Calculated properties

When Sc3Co4Hg (space group R-3m) (on the lattice of Sc3Co4Zn) is calculated with DFT-PBEsol, the computed VBM–CBM gap is 0.0 eV.
We ran DFT-PBEsol on CdPb5S6 (space group C2/m) and found that its V/N is 25 Å^3/atom.
When CuBS2 (space group P2_1) is calculated with DFT-r2SCAN, the B is 61.7 GPa.
When ZrFe4Rh (space group F-43m) is calculated with DFT-r2SCAN, the formation energy from the elements is -0.2 eV atom⁻¹.
We ran r2SCAN + SOC on Sr2I3Cl (space group C2/m) and found that its spin splitting of the valence band is 0.00 meV, its valence-band linear Rashba/Dresselhaus spin-splitting coefficient is 0.00 eV Å, its conduction-electron spin splitting is 0.00 meV and its spin-splitting coefficient α_CB is 0.00 eV Å.
When TiNiGa(11-21) surface (space group P-62m) is calculated with DFT-r2SCAN, the surface formation energy is 1.9 J m⁻².
We ran DFT-PBEsol on Au substituting for Ge in orthorhombic Cu2GeSe3 (space group Imm2) (1 in 5) (remark: doubtful: it relaxed to a cell whose proportions differ from the given one's by over 8%) and found that its average DOS within approximately ±0.4 eV of the Fermi level is 0.314 states/eV per atom.
We ran DFT-r2SCAN on YbMgGe (space group Pnma) and found that its net magnetization is 0.0 μB per atom.
When Sb substituting for Sn (Sb_Sn) in Ga4SnO7 (space group Pmn2_1) is calculated with r2SCAN with HSE06 band edges (remark: further charges may be stable), the spectral width of the emission at T = 300 K (h⁺ capture, initial q = 0) is 0.73 eV.
When KHf4Nb2N9(001) surface (space group C2/m) is calculated with DFT-r2SCAN, the surface formation energy is 0.3 J m⁻².
We ran DFT-r2SCAN on NaTbGeO4 (space group Pnma) (at 600 K) and found that its a-axis lattice thermal conductivity of a single 100 nm grain is 1.6 W/(m K), its lattice thermal conductivity along the b axis within a single 100 nm grain is 2.3 W/(m K) and its lattice thermal conductivity along the c axis within a single 100 nm grain is 1.7 W/(m K).
We ran an independent-particle absorption spectrum (r2SCAN, shifted to HSE06's gap) on KInSe2 (space group I-42d) and found that its computed blueshift of the optical absorption onset from the electronic band gap is 0.12 eV, its birefringence at 589 nm is 0.144 and its index of refraction n for 589 nm light is 2.43.
We ran DFT-r2SCAN on AgAlGeS4 (space group I-4) and found that its modulus of rigidity is 18.4 GPa, its E-modulus is 47.9 GPa, its Poisson coefficient is 0.30, its mass per unit volume is 3.50 g/cm^3, its B is 40.1 GPa and its universal anisotropy index A^U is 1.2.
We ran r2SCAN+rVV10 on InGaAs2(001) (P-4m2) [zincblende (100)] grown on MgGeP2(001) (I-42d) and found that its shortest interatomic distance across the interface is 2.38 angstrom.
When La4AuAsTe2 (space group P2/m) is calculated with r2SCAN+rVV10, the ρλ along the worst axis is 45.7 ×10⁻¹⁶ Ω m² and the charge-current spin polarization P_j is 7 %.
When ZrTi4 (space group I4/m) is calculated with DFT-r2SCAN, the volume-normalised absorption cross-section of a small spherical particle in water over 400–700 nm is 15 μm²/μm³ and the volume-normalised absorption cross-section of a small spherical particle in water over 700–1350 nm is 4.8 μm²/μm³.